Computed values

Within PBEsol, TaRu in Pnma is found to have a volume of the unit cell (Z = 4) of 125.4 Å³.
HfSSe in C2/m, no. 12 was studied in r2SCAN+rVV10, where its conventional cell volume (Z = 4) equals 286.8 Å³.
TaSnS3Se in Pm was studied in optB88-vdW, where its unit cell volume equals 144.8 Å³ and its number of formula units Z equals 1.
Mg<sub>4</sub>ReIn<sub>8</sub>Sn<sub>3</sub>As<sub>16</sub> in I-4m2, no. 119 was studied in r2SCAN+rVV10, where its volume of the conventional unit cell (Z = 2) equals 1750 Å³ and its volume per atom equals 27.34 Å³.